DFT results

oxygen difluoride (space group No. 41) by BSE on r2SCAN => O K-edge XLD 18.17 Mb, BSE depth of the lowest-energy O K-edge XAS peak below the CBM 8.6 eV